Calculated properties

According to DFT-HSE06, gallium antimonate (space group Pmn21) has a total magnetic moment per atom of 0.00 μB/atom. At the DFT-r2SCAN level, Sc3GeB (space group Cmmm) shows a total magnetic moment per atom of 0.00 μB/atom. At the r2SCAN+rVV10 level, AlGaMgSe4 (space group I-4) shows a total magnetic moment per atom of 0.00 μB/atom. According to DFT-r2SCAN, WIn2O4 (space group P-3m1) has a total magnetic moment per atom of 0.00 μB/atom. At the DFT-PBE level, Pt3Hf3Si2 (space group Cmcm) shows a total magnetic moment per atom of 0.00 μB/atom. According to DFT-r2SCAN, Ir3Zr5B (space group P63/mcm) has a total magnetic moment per atom of 0.00 μB/atom. According to r2SCAN+rVV10, In3AuBa (space group I4mm) has a total magnetic moment per atom of 0.00 μB/atom. According to DFT-r2SCAN, Rh2LiGe (space group Fm-3m) has a total magnetic moment per atom of 0.00 μB/atom. According to DFT-PBE, Al2CuLiS4 (space group Pc) has a total magnetic moment per atom of 0.00 μB/atom. According to DFT-r2SCAN, TlCsO2 (space group R-3m) has a total magnetic moment per atom of 0.00 μB/atom. At the DFT-r2SCAN level, lithium tungstate-IV (space group C2/c) shows a total magnetic moment per atom of 0.00 μB/atom. According to DFT-PBE, Bi3NaCsF11 (space group P1) has a total magnetic moment per atom of 0.00 μB/atom. According to DFT-PBE, Co2FeSi (space group Fm-3m) (ε_biax = +0.5% in the (001) plane) has a total magnetic moment per atom of 1.36 μB/atom. Experimentally, unstrained Co2FeSi (full Heusler, Fm-3m) has a saturation moment per atom of 1.48 μB. At the r2SCAN+D4 level, SbSF (space group Pmc21) shows a total magnetic moment per atom of 0.00 μB/atom. At the DFT-r2SCAN level, hexagonal antiperovskite Ba3SbN shows a total magnetic moment per atom of 0.00 μB/atom. According to DFT-r2SCAN, GaNaS2 (space group I-42d) has a total magnetic moment per atom of 0.00 μB/atom.